DFT results

| Crystal | Space group | Functional | Static refractive index n(0) | High-frequency dielectric constant | Index of refraction n for 589 nm light | Long-wavelength Δn | 589 nm birefringence | Reciprocal dispersive power |
|---|---|---|---|---|---|---|---|---|
| Al2MoF9 | P-3m1 | r²SCAN+U shifted to the HSE06 gap | 1.44 | 2.07 | 1.45 | 0.008 | 0.009 | 74 |